Simulation summary

With DFT-PBE, we obtain for bismuth antimonide (No. 160) a unit cell volume (hexagonal axes) of 208.7 Å³ and a number of atoms in the cell of 6.
With r²SCAN+rVV10, we obtain for iron thioaluminate (No. 164) a conventional cell volume of 139.3 Å³ and a number of atoms in the cell of 7.